## NaCaBe₂(BO₃)₂F [Cc]
r²SCAN results
C46: 2.9 GPa

## Y₄GaTe₂Se [P2/m]
r2SCAN+rVV10 results
C46: 20.4 GPa

## SrNi2Zn3 [Cmcm]
r²SCAN results
C44: 54.9 GPa
C55: 33.5 GPa
C66: 10.9 GPa

## TiTa2O6 [C2/m]
r2SCAN+U results
C46: 20.5 GPa

## Ba₂BiNbO₆ [C2/m]
r²SCAN results
C44: 22.8 GPa
C55: 68.1 GPa
C66: 29.0 GPa
C15: 9.8 GPa
C25: -17.2 GPa
C35: -13.5 GPa

## Fe₈RuS₈ [Fm-3m]
r²SCAN results
C11: 151 GPa
C12: 53.9 GPa
C44: 41.5 GPa

## PtAu2F8 [P-1]
r2SCAN+rVV10 results
C11: 108 GPa
C12: 29.4 GPa
C13: 32.1 GPa
C22: 51.7 GPa
C23: 40.5 GPa
C33: 74.5 GPa

## Y₄CoIn₃ [P4/mmm]
r²SCAN results
C11: 96.9 GPa
C12: 44.3 GPa
C13: 53.0 GPa
C33: 91.7 GPa
C44: 51.0 GPa
C66: 46.5 GPa

## HfZrO [P21/c]
r²SCAN results
C46: -0.8 GPa

## Sc₄GaTeSe₂ [P2/m]
r²SCAN results
C11: 130 GPa
C12: 48.0 GPa
C13: 45.6 GPa
C22: 113 GPa
C23: 58.3 GPa
C33: 121 GPa

## LaPdAl₄Ge₂ [R-3m]
r²SCAN results
C11: 167 GPa
C12: 53.5 GPa
C13: 47.6 GPa
C33: 164 GPa
C44: 45.4 GPa
C14: 13.1 GPa

## Au₃In₂Bi₂ [C2/m]
r2SCAN+rVV10 results
C46: -14.6 GPa

## Ag₂CuF₆ [P2₁/c]
r²SCAN results
C44: 19.1 GPa
C55: 12.9 GPa
C66: 58.4 GPa
C15: -5.2 GPa
C25: 1.8 GPa
C35: -5.4 GPa

## Y3CuAl3Ge2 [P-62m]
r²SCAN results
C11: 139 GPa
C12: 60.4 GPa
C13: 57.9 GPa
C33: 174 GPa
C44: 83.5 GPa

## Ni2Pt3 [P-1]
r²SCAN results
C44: 88.6 GPa
C55: 71.7 GPa
C66: 85.9 GPa
C14: -3.4 GPa
C15: -31.4 GPa
C16: 4.6 GPa

## Mg8PtSn2 [Immm]
r²SCAN results
C11: 102 GPa
C12: 41.4 GPa
C13: 22.6 GPa
C22: 69.0 GPa
C23: 38.2 GPa
C33: 77.7 GPa